Calculations on (NH$_{4}$)$_{2}$In$_{2}$B$_{2}$P$_{4}$O$_{16}$(OH)$_{2}$ in P$\bar{1}$, no. 2 with r2SCAN meta-GGA yield an elastic constant (C11) of 113 GPa, an elastic constant (C12) of 37.1 GPa, an elastic constant (C13) of 49.8 GPa, an elastic constant (C22) of 78.5 GPa, an elastic constant (C23) of 57.2 GPa and an elastic constant (C33) of 128 GPa. Calculations on MgZr$_{2}$N in R$\bar{3}$m, no. 166 with r2SCAN meta-GGA yield an elastic constant (C11) of 208 GPa, an elastic constant (C12) of 23.6 GPa, an elastic constant (C13) of 61.7 GPa, an elastic constant (C33) of 167 GPa, an elastic constant (C44) of 30.5 GPa and an elastic constant (C14) of 40.8 GPa. Calculations on Ag$_{2}$VF$_{8}$ in C2/m, no. 12 with r²SCAN+rVV10 yield an elastic constant (C11) of 98.7 GPa, an elastic constant (C12) of 23.7 GPa, an elastic constant (C13) of 60.6 GPa, an elastic constant (C22) of 77.6 GPa, an elastic constant (C23) of 11.0 GPa and an elastic constant (C33) of 135 GPa. Calculations on TmMg$_{2}$ in P6$_{3}$/mmc, no. 194 with r2SCAN meta-GGA yield an elastic constant (C11) of 85.9 GPa, an elastic constant (C12) of 31.6 GPa, an elastic constant (C13) of 22.9 GPa, an elastic constant (C33) of 94.4 GPa and an elastic constant (C44) of 24.3 GPa. With r2SCAN meta-GGA, we obtain for LaYPd$_{5}$Si$_{2}$ in P4/mmm, no. 123 an elastic constant (C11) of 171 GPa, an elastic constant (C12) of 99.9 GPa, an elastic constant (C13) of 106 GPa, an elastic constant (C33) of 189 GPa, an elastic constant (C44) of 57.6 GPa and an elastic constant (C66) of 44.7 GPa. Calculations on Sc3Rh2Pd in P4/mmm with r2SCAN meta-GGA yield an elastic constant (C11) of 216 GPa, an elastic constant (C12) of 88.2 GPa, an elastic constant (C13) of 114 GPa, an elastic constant (C33) of 188 GPa, an elastic constant (C44) of 54.0 GPa and an elastic constant (C66) of 47.1 GPa. Calculations on Ti$_{8}$Bi$_{2}$Te in C2/m, no. 12 with r2SCAN meta-GGA yield an elastic constant (C11) of 182 GPa, an elastic constant (C12) of 63.0 GPa, an elastic constant (C13) of 51.1 GPa, an elastic constant (C22) of 192 GPa, an elastic constant (C23) of 75.8 GPa and an elastic constant (C33) of 164 GPa. With r2SCAN meta-GGA, we obtain for Ti$_{7}$Sn$_{4}$ in R$\bar{3}$m, no. 166 an elastic constant (C11) of 175 GPa, an elastic constant (C12) of 60.0 GPa, an elastic constant (C13) of 58.9 GPa, an elastic constant (C33) of 238 GPa, an elastic constant (C44) of 34.4 GPa and an elastic constant (C14) of -18.0 GPa. Calculations on V6WMo2 in Fmmm with r2SCAN meta-GGA yield an elastic constant (C11) of 372 GPa, an elastic constant (C12) of 148 GPa, an elastic constant (C13) of 162 GPa, an elastic constant (C22) of 336 GPa, an elastic constant (C23) of 191 GPa and an elastic constant (C33) of 314 GPa. Calculations on CrNbMoO6 in No. 15 with r²SCAN+U yield an elastic constant (C11) of 364 GPa, an elastic constant (C12) of 167 GPa, an elastic constant (C13) of 175 GPa, an elastic constant (C22) of 387 GPa, an elastic constant (C23) of 161 GPa and an elastic constant (C33) of 279 GPa. With r2SCAN meta-GGA, we obtain for Cu4ZrSe4 in I-42m an elastic constant (C11) of 104 GPa, an elastic constant (C12) of 43.2 GPa, an elastic constant (C13) of 51.7 GPa, an elastic constant (C33) of 101 GPa, an elastic constant (C44) of 31.9 GPa and an elastic constant (C66) of 40.2 GPa. Calculations on SrVOF$_{5}$ in Pbcm, no. 57 with r2SCAN meta-GGA (remark: elastically unstable) yield an elastic constant (C11) of 65.3 GPa, an elastic constant (C12) of 19.1 GPa, an elastic constant (C13) of 28.0 GPa, an elastic constant (C22) of 66.1 GPa, an elastic constant (C23) of 41.1 GPa and an elastic constant (C33) of 99.0 GPa. With r2SCAN meta-GGA, we obtain for CuCo$_{4}$InSe$_{8}$ in F$\bar{4}$3m, no. 216 an elastic constant (C11) of 138 GPa, an elastic constant (C12) of 70.9 GPa and an elastic constant (C44) of 52.4 GPa. Calculations on Hf5Sn2C3 in R-3m with r2SCAN meta-GGA yield an elastic constant (C11) of 313 GPa, an elastic constant (C12) of 84.3 GPa, an elastic constant (C13) of 88.8 GPa, an elastic constant (C33) of 305 GPa, an elastic constant (C44) of 111 GPa and an elastic constant (C14) of -1.0 GPa. With r2SCAN meta-GGA, we obtain for TmCuGe in P6$_{3}$/mmc, no. 194 an elastic constant (C11) of 222 GPa, an elastic constant (C12) of 71.2 GPa, an elastic constant (C13) of 62.8 GPa, an elastic constant (C33) of 119 GPa and an elastic constant (C44) of 63.6 GPa. With r2SCAN meta-GGA, we obtain for CaLaPt$_{4}$Sn$_{2}$ in P$\bar{6}$m2, no. 187 an elastic constant (C11) of 178 GPa, an elastic constant (C12) of 109 GPa, an elastic constant (C13) of 58.5 GPa, an elastic constant (C33) of 107 GPa and an elastic constant (C44) of 40.7 GPa. With r²SCAN+U, we obtain for Fe$_{3}$CrSn$_{2}$(PO$_{4}$)$_{6}$ in R3, no. 146 an elastic constant (C11) of 180 GPa, an elastic constant (C12) of 63.4 GPa, an elastic constant (C13) of 74.5 GPa, an elastic constant (C33) of 210 GPa, an elastic constant (C44) of 37.4 GPa and an elastic constant (C14) of 4.4 GPa. Calculations on Sr$_{3}$Mg$_{4}$Au$_{4}$ in Immm, no. 71 with r2SCAN meta-GGA yield an elastic constant (C11) of 74.8 GPa, an elastic constant (C12) of 48.2 GPa, an elastic constant (C13) of 34.0 GPa, an elastic constant (C22) of 69.1 GPa, an elastic constant (C23) of 27.6 GPa and an elastic constant (C33) of 81.2 GPa. Calculations on Pr2MoO6 in I41/acd with r2SCAN meta-GGA yield an elastic constant (C11) of 179 GPa, an elastic constant (C12) of 59.6 GPa, an elastic constant (C13) of 79.0 GPa, an elastic constant (C33) of 205 GPa, an elastic constant (C44) of 49.1 GPa and an elastic constant (C66) of 41.1 GPa. With r2SCAN meta-GGA, we obtain for Ca3Pt4Si4 in Immm an elastic constant (C44) of 41.8 GPa, an elastic constant (C55) of 51.4 GPa and an elastic constant (C66) of 16.2 GPa. With r2SCAN meta-GGA, we obtain for Mg$_{4}$Ir$_{2}$AlSi in P$\bar{6}$m2, no. 187 an elastic constant (C11) of 219 GPa, an elastic constant (C12) of 111 GPa, an elastic constant (C13) of 59.0 GPa, an elastic constant (C33) of 130 GPa and an elastic constant (C44) of 66.8 GPa. Calculations on brookite titania in Pbca, no. 61 with r2SCAN meta-GGA yield an elastic constant (C44) of 88.6 GPa, an elastic constant (C55) of 109 GPa and an elastic constant (C66) of 105 GPa. Calculations on CsInSb in C2/m with r²SCAN+rVV10 yield an elastic constant (C46) of 4.4 GPa. Calculations on NbOF$_{3}$ (niobium oxytrifluoride) in P2$_{1}$2$_{1}$2$_{1}$, no. 19 with r2SCAN meta-GGA yield an elastic constant (C44) of 37.0 GPa, an elastic constant (C55) of 35.7 GPa and an elastic constant (C66) of 27.0 GPa.